With r2SCAN, we obtain for a (0001)-oriented surface of hexagonal Os2Sm [P63/mmc] (a half-occupied layer of Os termination above Sm) a surface formation energy of 1.91 J/m^2.
With r2SCAN, we obtain for a (221)-oriented surface of tetragonal Ge2MgY2 [P4/mbm] a surface formation energy of 1.32 J/m^2.
With r2SCAN+rVV10, we obtain for a (103)-oriented surface of tetragonal Bi3HgLi4 [P4/mmm] a surface formation energy of 0.51 J/m^2.
With r2SCAN+rVV10, we obtain for the (10-13) surface of SrCdSn [P63mc] a surface formation energy of 0.90 J/m^2.
Calculations on a (101)-oriented surface of triclinic CuH4MgO4 [P-1] with r2SCAN+U+rVV10 yield a surface formation energy of 0.55 J/m^2.
Calculations on a (101)-oriented surface of triclinic BF6P [P1] with r2SCAN+rVV10 yield a surface formation energy of 0.10 J/m^2.
With r2SCAN, we obtain for a (110)-oriented surface of orthorhombic AuRbSe3U [Cmcm] (11.9 Å film) (remark: doubtful: it includes the strain energy of another functional's geometry) a surface formation energy of 0.45 J/m^2.
With r2SCAN, we obtain for the (116) surface of Be4P2S [I-4m2] a surface formation energy of 0.77 J/m^2.
Calculations on a (11-26)-oriented surface of rhombohedral AsNi2Sr [R-3m] (no spin) with PBEsol yield a surface formation energy of 1.08 J/m^2.
With SevenNet-0 (machine-learned potential), we obtain for a (110)-oriented surface of tetragonal AgPd2Zr [P4/mmm] (7.3 Å film) a surface formation energy of 1.04 J/m^2.
With r2SCAN, we obtain for a (111)-oriented surface of tetragonal pentamolybdenum trisilicide [I4/mcm] a surface formation energy of 2.60 J/m^2.
Calculations on a (11-1)-oriented surface of monoclinic Cs2Se3V [C2/m] with r2SCAN yield a surface formation energy of 0.14 J/m^2.